Formula	Space group	System	Functional	Heat of formation [eV atom⁻¹]	observed
monoclinic Al₄SiO₈	C2/m, no. 12	-	GGA-PBE	-2.92	-
tetragonal RaCdSiTe₄	I-4, no. 82	-	HSE06+D3	-0.74	-
cubic Ba₂CrNpO₆	Fm-3m, no. 225	-	GGA-PBEsol	-2.79	-
Li2NiAl3	P4/mmm	-	GGA-PBE	-0.28	-
YAu5	F-43m	no spin	r²SCAN	-0.47	-
tetragonal Ta₃Al₅	P4/mmm, no. 123	-	PET-OMat-S (machine-learned potential)	-0.21	-
cubic BaTh₃CN₃	Pm-3m, no. 221	-	GGA-PBE	-0.84	-
tetragonal Ta₂Co	I4/mcm, no. 140	-	GGA-PBE	-0.26	-
BiAsO4	I41/a	-	GGA-PBE	-1.28	BiAsO4 (phase not stated): formation enthalpy = -795.21 kJ/mol (298.15 K)
RbTh2Se6	Immm	-	r2SCAN+rVV10	-1.68	-
orthorhombic CeCoCu	Pnma, no. 62	-	r²SCAN	-0.04	-
cubic Lu₆Co₆Ni₁₆Al	Fm-3m, no. 225	-	GGA-PBEsol	-0.34	-
Pb2HfNbO6	Pmm2	-	GGA-PBE	-2.28	-
cubic Sr₂ScAsO₆	Fm-3m, no. 225	-	HSE	-2.72	-
cubic perovskite CsHgF₃	-	-	r2SCAN+rVV10	-2.25	-
orthorhombic Sr₂CoO₃F	Aea2, no. 41	-	r²SCAN	-2.68	-
tetragonal TaRuRhCu	P4mm, no. 99	-	PET-OMat-S (machine-learned potential)	-0.28	-
CdTiTeO6	P312	-	r²SCAN	-1.92	-
tetragonal KPdBr₄F	P4/mcc, no. 124	-	r2SCAN+rVV10	-0.91	-
rhombohedral RbPS₃	R3m, no. 160	-	r2SCAN+rVV10	-0.74	-
trigonal CaMg₂N₂	P-3m1, no. 164	-	PET-OMat-S (machine-learned potential)	-0.84	-
KBe2F5	I-42m	-	r2SCAN+rVV10	-3.38	-
WNiSi	Imma	-	r²SCAN	-0.39	-
trigonal GaCu	P3m1, no. 156	-	DFT-LDA	0.05	-